Calculated properties

a learned potential, at 300 K with vibrations, on a structure that the potential relaxed and DFT didn't predicts that V$_{4}$AlC$_{3}$ MAX phase has a MLIP atomic volume at 300 K with phonon contributions of 10.48 Å^3/atom.